Computed values

r2SCAN gives Ni3C in Pnma a ΔE_f of 0.11 eV atom⁻¹. In experiments on Ni3C (R-3c), the formation enthalpy is 38.456 kJ/mol (298 K). LDA gives SrMnO₃ in R-3c, No. 167 (spins ferromagnetic) (remark: doubtful: it includes the strain energy of another functional's geometry) a ΔE_f of -2.62 eV atom⁻¹. r²SCAN+rVV10 gives WSe₆AtCl₆ in P-1, No. 2 a ΔE_f of -0.56 eV atom⁻¹. r2SCAN predicts that Mn₂PtN in Pmmn, No. 59 has a ΔE_f of -0.56 eV atom⁻¹. r2SCAN gives Ba₂TbNbO₆ in I4/m, No. 87 a ΔE_f of -3.39 eV atom⁻¹. PBEsol predicts that Sn₂Cd₃S₂Se₃ in R3m, No. 160 has a ΔE_f of -0.47 eV atom⁻¹. r²SCAN+rVV10 gives Tl₃Cr₂UTe₆ in C2/m, No. 12 a ΔE_f of -0.54 eV atom⁻¹. PBEsol predicts that BaZnSbF in P4/nmm, No. 129 has a ΔE_f of -1.79 eV atom⁻¹. LDA gives Ru₂CoAl₃ in P4/mmm, No. 123 (remark: doubtful: it includes the strain energy of another functional's geometry) a ΔE_f of -0.65 eV atom⁻¹. r²SCAN+U gives RaVOF₄ in Fdd2, No. 43 a ΔE_f of -3.47 eV atom⁻¹. PBEsol predicts that SrNiIn₄ in Cmcm, No. 63 has a ΔE_f of -0.35 eV atom⁻¹. WC predicts that Ca₃Al₄Sn₂ in P-62m, No. 189 (remark: doubtful: it includes the strain energy of another functional's geometry) has a ΔE_f of -0.46 eV atom⁻¹. r2SCAN gives Li₂CeTeO₆ in R-3, No. 148 a ΔE_f of -2.26 eV atom⁻¹. r²SCAN+rVV10 predicts that K3BAs2 in C2/c has a ΔE_f of -0.50 eV atom⁻¹. r²SCAN+U gives Ba₄Pu₃O₁₀ in C2/m, No. 12 a ΔE_f of -3.29 eV atom⁻¹. MACE-MPA-0 (machine-learned potential) predicts that D019 V₃Sn has a ΔE_f of -0.02 eV atom⁻¹. In the lab, V3Sn (cubic, Pm-3n) shows a formation enthalpy of -66.9 kJ/mol, or -0.173 eV/atom (298 K).